Calculated properties

Crystal & Symmetry & Case & Method & Remark & Result \\
\hline
a-ZnO-In2O3 (molar ratio 82.4:17.6) & - & - & r2SCAN with HSE06's shift & a learned potential made the glass & index of refraction at 633 nm 2.150 \\
orthorhombic Ba2GeSe4 & Ama2 & at 600 K & r2SCAN+rVV10 & - & phononic part of the thermal conductivity 0.33 W/(m·K); lattice thermal conductivity without isotope scattering 0.34 W/(m·K); lattice thermal conductivity κL for 100 nm grains 0.32 W/(m·K); thermal diffusivity of the lattice 0.26 mm²/s; CV/V 1.28 MJ/(m³ K); heat-capacity-weighted anharmonic phonon linewidth as a percentage of frequency 7.5 \\
orthorhombic NbV5W6 & Immm & - & r²SCAN & - & CIE L* 80; CIELAB red-green coordinate a* 0.00; color parameter b* 1; CIE 1976 a,b chroma 1 \\
triclinic nickel metavanadate & P-1 & - & r2SCAN+U & - & shear modulus μ 61 GPa; Young's modulus E 154 GPa \\
hexagonal Mg3As2I12 & P622 & (10-12) surface plane & r²SCAN & may be polar & surface energy σ 0.1 J/m^2 \\
monoclinic Cu2SiS3 & Cc & - & r²SCAN & signs depend on the cell's orientation & second-harmonic generation coefficient d33 24.0 pm/V; second-harmonic generation coefficient d32 18.0 pm/V; second-harmonic generation coefficient d12 -15.6 pm/V; second-harmonic generation coefficient d11 12.9 pm/V; second-harmonic generation coefficient d13 -8.97 pm/V; second-harmonic generation coefficient d31 7.86 pm/V \\
tetragonal FePt2Au & P4/mmm & - & r²SCAN & - & absolute local spin moment on Fe including SOC 3.41 Bohr magnetons; absolute local spin moment on Pt including SOC 0.36 Bohr magnetons; net spin moment with SOC 4.03 μB per formula unit \\
cubic KMg4Mn6O15 & Im-3m & - & r2SCAN+U & - & EFG Vzz (K) 0.00 ×10²¹ V/m²; EFG Vzz (Mg) 0.96 ×10²¹ V/m²; asymmetry parameter of the electric field gradient at Mg 0.00; magnitude of the Mg quadrupole coupling constant 4.61 MHz; highest NQR transition frequency for Mg 1.38 MHz; EFG Vzz (Mn) 1.84 ×10²¹ V/m² \\
orthorhombic copper selenophosphate & Pmn21 & - & r²SCAN & - & electron effective mass along a 0.11 m0; effective mass of electrons along the crystallographic b axis 0.13 m0; me* along c 0.16 m0 \\
cubic MgHg3Te4 & P-43m & promethium incorporated on the mercury sublattice, in the growth that favours it most & r2SCAN+rVV10 with HSE06 band edges & - & defect formation energy at mid-gap 1.08 eV \\
monoclinic Sr2LaV3O9 & C2/m & - & HSE06 & - & calculated E_gap 1.3 eV \\
trigonal K4SeSO6 & P3m1 & -2% biaxial strain in the (0001) plane & r²SCAN & - & a-axis length 5.926 Å; lattice constant c 7.120 Å; theoretical density 2.787 g/cc; mean nearest-neighbor separation 2.014 Å; shortest O–neighbor distance in the first coordination shell 1.529 Å; first-shell O bond distance (max.) 1.688 Å \\